Pb3GeS3Se (space group R3m), on the lattice of Pb3SnS3Se by r2SCAN -> nearest-neighbor distance averaged over all atoms 2.869 Å, mean distance d_avg of the 6 nearest atoms from the Ge site 2.855 Å
Hg4MgSeTe4 (space group R3m) by PET-OMAD-S (machine-learned potential) -> minimum optical phonon frequency ω_min at the Γ point (imaginary modes negative) 12.49 cm^-1
wolframite-type gallium tantalate (space group No. 13) by r2SCAN -> bulk modulus divided by modulus of rigidity 2.35, compressional wave velocity 6.54 km/s, shear-wave speed cs 3.41 km/s, average elastic wave velocity vm 3.81 km/s, Debye temperature θD 517 K, minimum lattice contribution to the thermal conductivity 1.5 W m⁻¹ K⁻¹
tetragonal Mn2NbSc (space group No. 123) by PET-OMat-S (machine-learned potential) -> bulk modulus B 100 GPa
monoclinic IrMnSe4 (space group No. 10) by r2SCAN+rVV10 -> Mn 3d partial density of states at the Fermi level per eV per Mn atom 0.18, Ir 5d partial density of states at the Fermi level per eV per Ir atom 0.64, Se 4p partial density of states at the Fermi level per eV per Se atom 0.36
monoclinic AcCl6K2Na (space group No. 14) by r2SCAN+rVV10 -> mean net atomic charge of K from Bader analysis 0.87 e, mean net atomic charge of Na from Bader analysis 0.89 e, mean net atomic charge of Ac from Bader analysis 2.25 e, mean net atomic charge of Cl from Bader analysis -0.81 e
orthorhombic AlCu2Zn4 (space group No. 65) by r2SCAN -> ε″ (interband, 3 eV) 15, ε″ (interband, 5 eV) 4.7
a-Zr80Ti20 by r2SCAN (remark: a learned potential made the glass; this method failed its lab check) -> total thermal conductivity κ_tot at 600 K 10.8 W m⁻¹ K⁻¹